Simulation summary

Crystal	Functional	Remark	Result
P63/mmc C(0001) on Fm-3m Rb2Te(111)	r²SCAN+rVV10	this method failed a lab check: work of separation	work of separation W_sep 0.228 J m-2
In (110) (I4/mmm) deposited on GdTaO4 (11-1) (P2/c)	r²SCAN+rVV10	this method failed a lab check: work of separation	work of separation W_sep 0.444 J m-2
Ir (001)/wolframite-type ZnWO4 (010) interface	r²SCAN+rVV10	this method failed a lab check: a work of adhesion's change between two substrates	work of separation W_sep 1.12 J m-2; metal–substrate work of adhesion W_a (not exceeding 2σ_metal) 1.12 J m-2; θ_c 133 deg
Ru5Si3 (010) (Pbam) deposited on MgSiAs2 (110) (I-42d)	r²SCAN+rVV10	this method failed a lab check: work of separation	work of separation W_sep 2.67 J m-2